DFT results

At the r²SCAN level, FePd6Ag [P4/mmm] shows a unscreened plasma energy of free electrons of 5.82 eV, a least unscreened plasma energy over polarisations of 5.55 eV, a plasmonic quality −ε1/ε2 at 633 nm of 0.53, a sunlight absorbed by an opaque piece of 30 %, a daylight through a 10 nm film of 20 % and a width of hyperbolic range of 0.00 eV.

At the r²SCAN+U level, kieserite-type CoSeO4·H2O shows a vibrational free energy (50 K) of 128 meV/atom, a vibrational free energy (100 K) of 126 meV/atom, a vibrational free energy (200 K) of 118 meV/atom, a vibrational free energy (298 K) of 104 meV/atom, a vibrational free energy (600 K) of 32 meV/atom and a vibrational free energy (1000 K) of -112 meV/atom.

According to r²SCAN+U, Cl8Li5Mn [No. 65] has a nearest neighbours (Mn–Cl) of 2.33 Å and a nearest neighbours (Li–Cl) of 2.48 Å.

At the r²SCAN+rVV10 level, CsHgSbTe3 [No. 36] shows a distance to the next valence band of 0.16 eV.

At the r²SCAN+U level, Ba2Fe3LaO8 [No. 123] shows a bulk modulus of 140 GPa.

According to r²SCAN, Ge2Ir [No. 12] has a states at the Fermi level of 0.32 per eV per atom.

According to r²SCAN+rVV10, Br5Cs2FRe [No. 107] has a mean spins with what they induce (Re) of 3 μB.

According to r²SCAN, AgLuPb [No. 189] has a permittivity at 633 nm (ε1) of 11 and a permittivity at 633 nm (ε2) of 22.

According to r²SCAN, BeCd4S5 [No. 82] has a density of 4.54 g/cm³, an energy above competing phases of 25 meV/atom and a cohesive energy of 3.15 eV/atom.

At the r²SCAN+rVV10 level, Fm-3m Al(110) on I4122 CdAs2(100), fit 3 shows a shortest distance across of 2.45 Å and an interface dipole of 0.0265 eV.

At the r²SCAN level, CsH5O12P3Re [No. 2] shows a largest spin moment within a sphere of 0.67 μB.

At the PBEsol level, Au2CuPt [No. 65] shows a lowest optical phonon at the zone centre (negative if imaginary) of 40.54 cm⁻¹, an electron-phonon coupling constant λ of 0.133 and an electrons' mean free path at 300 K of 32.03 nm.

At the PBEsol+DMFT at 600 K, paramagnetic level, Z-phase CrNTa [No. 129] shows a mass enhancement by DMFT of 1.17, an electronic heat capacity coefficient γ by DMFT, per formula unit of 2.6 mJ/(mol K²), an instantaneous local moment by DMFT of 1.87 μB, a lasting local moment by DMFT of 0.00 μB and a paramagnet's gap by DMFT of 0.0 eV.

At the r²SCAN level, RhPdCuAl [F-43m] shows a permittivity at 633 nm (ε1) of -1.2 and a permittivity at 633 nm (ε2) of 19.

At the r²SCAN level, F6NaRh [No. 12] shows an energy above hull of 6 meV/atom, a cohesive energy of 3.47 eV/atom and a density of 3.19 g/cm³.

At the r²SCAN+U level, AlCo2LaO5 [No. 158] shows a volume of 11 Å³/atom.

At the r²SCAN with HSE06 band edges level, a Rb monovacancy in CdCsH5Rb2 [No. 140] (remark: further charges may be stable) shows a unpaired electrons (charge 0) of 1 and a unpaired electrons (charge -1) of 0.00.

According to EAM (force field), Ti7Fe4Co2 [C2/m] has a bulk modulus of 145 GPa.

At the HSE06 level, NbPRu [No. 216] shows a formation energy of -0.8 eV/atom.

According to r²SCAN, AsC2Hf3 [No. 194] has an interband ε2 (3 eV) of 11 and an interband ε2 (5 eV) of 9.0.

According to r²SCAN, Ga6Hf3Mn2 [No. 59] (remark: metallic, and in good metals electrons carry most of the heat) has a bulk over shear modulus of 1.50, a longitudinal sound speed of 4.64 km/s, a transverse sound speed of 2.76 km/s, a mean sound speed of 3.05 km/s, a Debye temperature of 357 K and a minimum lattice thermal conductivity of 0.87 W/(m K).

According to r²SCAN+rVV10, La4Te3 [No. 220] has a states at Fermi level with spin-orbit coupling of 0.33 per eV per atom.

At the r²SCAN level, Ti6RuGa3 [P21/m] shows a states at the Fermi level of 0.58 per eV per atom.

At the r²SCAN+U level, BiMnO5V [No. 2] shows a net magnetic moment of 0.0 μB/atom.